Calculated properties

V2RuIr (space group Cmcm)
functional: r²SCAN+SOC
orbital magnetic moment of vanadium with spins along the b axis: 0.013 Bohr magnetons
orbital magnetic moment of ruthenium with spins along the b axis: -0.003 Bohr magnetons
orbital magnetic moment of iridium with spins along the b axis: -0.004 Bohr magnetons
V orbital moment for magnetization along the a axis: 0.001 Bohr magnetons
Ru orbital moment for magnetization along the a axis: 0.002 Bohr magnetons

yttrium scandium sulfide (YSc₂S₃) (space group P-3m1)
functional: DFT-HSE06
compression modulus: 106 GPa

YP5O14 (space group C2/c)
functional: DFT-HSE06
electronic contribution to the dielectric constant: 2.50
optical index n: 1.58
birefringence: 0.016
sub-bandgap reflectance: 0.051
high-frequency polarizability α_∞: 20.5 Å³ per formula unit

yttrium copper tin selenide (Y₃CuSnSe₇) (space group P6₃)
functional: DFT-r2SCAN
average net Bader charge per Y atom: 1.98 e
average net Bader charge per Cu atom: 0.27 e
average net Bader charge per Sn atom: 1.29 e
average net Bader charge per Se atom: -1.07 e

C₁₅H₁₁NO₃ (space group P-1)
functional: r²SCAN+rVV10 shifted to the HSE06 gap
n (λ = 589 nm, E at 28° to b): 1.54
refractive index for 589 nm light polarised at an angle of 21° to the a-axis: 2.01
refractive index (589 nm, 36° from c): 2.32

Hf₄C₂AsSe (space group P-6m2)
functional: DFT-r2SCAN
D(E_F) with spin-orbit interaction: 0.31 per eV per atom

intermetallic Fe₂RhPt₆ (space group C2/m)
functional: DFT-r2SCAN
V_zz(Fe): -1.28 ×10²¹ V/m²
EFG asymmetry (Fe): 0.82
V_zz(Rh): 1.45 ×10²¹ V/m²

cobalt aluminum boride (Co₂AlB₂) (space group Cmmm)
functional: DFT-r2SCAN
absolute value of eQV_zz/h at the aluminum nucleus: 2.56 MHz
highest ν_NQR(Al): 0.685 MHz
V_zz(B): -0.55 ×10²¹ V/m²
EFG asymmetry (B): 0.01
absolute value of eQV_zz/h at the boron nucleus: 0.535 MHz
highest ν_NQR(B): 0.268 MHz

Ca13Ir2 (space group P-1)
functional: DFT-r2SCAN
shear modulus G: 11.5 GPa
elastic modulus (E): 28.7 GPa
lateral contraction ratio ν: 0.24
D_calc: 2.61 g/cm³
bulk modulus (K): 18.5 GPa
universal anisotropy factor A_U: 0.31

magnesium gallium aluminum sulfide (MgGaAlS₄) (space group I-4)
functional: DFT-r2SCAN
remark: without LO-TO splitting
highest phonon wavenumber at q = 0 (without LO–TO splitting): 448 cm^-1

indium sulfide (InS) (space group Pm-3m)
functional: RPA@r²SCAN
formation enthalpy: -0.3 eV per atom
measured: InS (Pnnm): formation enthalpy -133.9 kJ/mol (298 K)

La3Al2O7 (space group I4/mmm), (215) surface
functional: DFT-r2SCAN
γ_surf: 1.3 J m⁻²

LaAuAl4Si2 (space group R-3m)
functional: DFT-r2SCAN
D(E_F) with spin-orbit interaction: 0.22 per eV per atom

potassium cobalt fluoride (K₃Co₂F₇) (space group C2), (100) surface plane, outermost layer F, subsurface K, from the bulk band edges
functional: r²SCAN+U
CBM depth below vacuum: 0.8 eV

thallium plutonium sulfide (TlPu₂S₆) (space group Immm)
functional: DFT-r2SCAN
D(E_F) with spin-orbit interaction: 0.39 per eV per atom

beryllium carbide (Be₂C) (space group Fm-3m), Al_C
functional: r²SCAN with HSE06 band edges
remark: further charges may be stable
luminescence band width at 300 K for capture of a hole by the defect with charge -1: 0.48 eV

CuSO4·3H2O (space group Cc)
functional: DFT-r2SCAN
elastic stiffness constant C46: 3.8 GPa

ErFe3(BO3)4 (space group R32)
functional: r²SCAN+U
remark: 4f moments left out
maximum magnetic moment on an individual atom: 4.04 Bohr magnetons
μ_0M_s: 0.00 T
ferromagnetic stabilization energy relative to the lowest competing magnetic order: -25 meV per magnetic atom

Rb₂SrI₂Cl₂ (space group I4/mmm)
functional: r²SCAN shifted to the HSE06 gap+SOC
n_o(589 nm): 1.72
refractive index n_c at 589 nm: 1.75

YbGeF₇ (space group P2₁)
functional: r²SCAN shifted to the HSE06 gap
direct absorption onset at α = 1 μm⁻¹: 6.27 eV
calculated absorption onset energy minus bandgap: 0.00 eV
direct absorption onset at α = 10 μm⁻¹: 12.67 eV
α_dir(589 nm): 0.00 per μm
maximum theoretical PV efficiency for a 0.5-micrometer-thick absorber (direct absorption only): 0.0 %

Ag₄SF₃ (space group P2/c)
functional: DFT-r2SCAN
per-atom electron population of the occupied Ag(4d) states: 9.8
centre of gravity of the occupied Ag 4d states with respect to the Fermi energy: -2.79 eV
per-atom electron population of the occupied S(3p) states: 4.7
centre of gravity of the occupied S 3p states with respect to the Fermi energy: -3.43 eV
per-atom electron population of the occupied F(2p) states: 5.7
centre of gravity of the occupied F 2p states with respect to the Fermi energy: -4.40 eV

ordered Cd₀.₅Zn₀.₅S (space group Pmc2₁), Al_Zn, in the growth that favours it most
functional: r²SCAN with HSE06 band edges
defect formation energy E^f for a mid-gap Fermi level: -0.56 eV

barium calcium tin sulfide (Ba₂CaSnS₄) (space group P2/m)
functional: r²SCAN+rVV10
m_e*: 0.49 m₀

GaN(0001) contacted by TiCu₂Al
functional: DFT-r2SCAN
energy per unit interface area: 1.48 J m⁻²

molybdenum manganese boride (MoMn₂B₄) (space group Immm), v_B (q = 0) (3-fold site), 35-atom cell
functional: DFT-HSE06
N(E) within ~0.4 eV of E_F: 0.232 states/eV per atom
spin polarization P close to the Fermi level: 9.30 %
net μ_spin per cell: 26.99 Bohr magnetons
maximum spin magnetic moment on a single atom: 3.058 Bohr magnetons

V₂CAs₂ (space group R-3m), -1.5% biaxial strain in the (0001) plane
functional: r²SCAN+D3(BJ)
strain energy: 6.333 meV per atom
mean in-plane stress σ_∥ (positive = tensile): -4.644 GPa

mercury zinc tin antimonide (HgZnSn₂Sb₄) (space group I-4)
functional: DFT-HSE06
calculated VBM–CBM gap: 0.0 eV

baddeleyite (ZrO₂), v_O
functional: PBE0
remark: at or just beyond a band edge in HSE06
(1-/2-) thermodynamic transition level above the valence band edge: 5.69 eV
(1-/2-) thermodynamic transition level below the conduction band edge: 0.28 eV

Cu3Au-type MnPt₃
functional: DFT-r2SCAN
mean on-site interatomic force constant (IFC) for Mn: 124 N/m
mean on-site interatomic force constant (IFC) for Pt: 190 N/m

chalcopyrite BeSnP₂
functional: DFT-r2SCAN
remark: without LO-TO splitting
highest phonon wavenumber at q = 0 (without LO–TO splitting): 566 cm^-1

Cu3(PO4)F3 (space group R3)
functional: r²SCAN+U
per-atom electron population of the occupied Cu(3d) states: 9.1
occupied Cu 3d band center relative to the valence band maximum: -3.15 eV
per-atom electron population of the occupied P(3p) states: 1.1
occupied P 3p band center relative to the valence band maximum: -5.01 eV
per-atom electron population of the occupied O(2p) states: 5.0
occupied O 2p band center relative to the valence band maximum: -2.88 eV

Pt(100) contact on MgO(100)
functional: r²SCAN+rVV10 with HSE06 band edges
remark: this method failed a lab check: a barrier's change between two metals on one substrate
E_c − E_F at the interface: 4.30 eV
E_F − E_v at the interface: 2.39 eV